[DFT (r2SCAN)] Ba1 O6 Sr2 Tc1 (Pc): computed band gap of the insulating spin channel = 1.93 eV
[r2SCAN+rVV10] Cs3NaU2S6 (C2/m): computed band gap of the insulating spin channel = 3.19 eV